Computed values

According to r²SCAN, palladium (Pd) (Fm-3m) has a lightness in the CIE L*a*b* color space of 87, a CIELAB a* (+ red, − green) of 2, a CIE 1976 b* coordinate of 1 and a CIELAB chroma C* of 2. At the rMS-RPBEl level, the In3Al2N2P3(11-20) surface (R3m) (t_film = 5.7 Å) (remark: doubtful: it includes the strain energy of another functional's geometry) shows a surface energy σ of 0.75 J m⁻². At the r2SCAN+rVV10 level, Ba2AgAuSb2 (P-6m2) shows a Re(ε) at 633 nm of 18 and an imaginary part of the dielectric constant at a wavelength of 633 nm of 21. According to r²SCAN, a neutral Sc-site vacancy in B1 scandium monoselenide (Sc-rich limit) has a formation energy before relaxation of 0.42 eV and a net magnetic moment change Δμ of 0.0 Bohr magnetons. At the r²SCAN level, Sr2Ag2In (C2/m) shows an electric field gradient (EFG) V_zz at indium nuclei of 7.86 ×10²¹ V/m², an indium electric field gradient (EFG) asymmetry parameter of 1, a magnitude of e²qQ/h at the In site of 147 MHz and a frequency of the uppermost In NQR line of 22.4 MHz. According to r²SCAN, ScZr2Zn (P4mm) has a Sc 3d contribution to N(E_F) in states per eV per Sc atom of 0.99, a Zr 4d contribution to N(E_F) in states per eV per Zr atom of 0.95 and a Zn 3d contribution to N(E_F) in states per eV per Zn atom of 0.016. At the r²SCAN level, Ta5Ni4P4 (I4/m) shows a mean force-constant self-term for Ta of 237 N/m, a mean force-constant self-term for Ni of 162 N/m and a mean force-constant self-term for P of 256 N/m. According to r2SCAN with spin–orbit coupling, holes in CaIrO3-type sodium magnesium fluoride (remark: The holes are so heavy that they may hop rather than move in bands, which the calculation assumes) has a Seebeck coefficient at 600 K and a carrier concentration of 1e+18 cm⁻³ of 900 uV/K, a Seebeck coefficient at 600 K and a carrier concentration of 1e+19 cm⁻³ of 702 uV/K, a Seebeck coefficient at 600 K and a carrier concentration of 1e+20 cm⁻³ of 504 uV/K and a Seebeck coefficient at 600 K and a carrier concentration of 1e+21 cm⁻³ of 307 uV/K.